1. lanthanum stannate pyrochlore, wavelength: 193, thickness: 2000, diameter: 50, bias: 3, gap: HSE06, bands: semilocal: a photodiode's simulation (drift-diffusion, with HSE06's gap and AMSET on r2SCAN's bands) PD bandwidth 5.37 GHz, photodiode quantum efficiency (QE) at 193 nm 100 %, product of 3 dB bandwidth and QE 5.37 GHz, photocurrent density at saturation 551.3 A/cm²
2. BaTiN2 (P4/nmm, tetragonal), mobile holes (h⁺): r2SCAN + spin-orbit coupling (remark: The undoped crystal's own electrons and holes change the coefficient by 10 μV/K or more up to 10¹⁸ per cm³ at 900 K, and the second set's often at heavier doping and lower temperature too. Those values hang on the gap, and on giving electrons and holes the same relaxation time. r2SCAN usually makes a gap too narrow. HSE06 gives these bands a gap of 1.74 eV) max. power factor/τ (T = 300 K) 29 ×10¹⁰ W/(m K² s), max. power factor/τ (T = 600 K) 61 ×10¹⁰ W/(m K² s), max. power factor/τ (T = 900 K) 96 ×10¹⁰ W/(m K² s)
3. chalcopyrite ZnSnAs2 (I-42d), at 600 K: r2SCAN+rVV10 lattice thermal conductivity κL in the a direction 7.7 W/m·K, lattice thermal conductivity along the b axis 7.7 W/m·K, c-axis lattice thermal conductivity 8.0 W/m·K
4. AsN4S4F5 (P21/m, monoclinic): r2SCAN+rVV10 me* 2.20 mₑ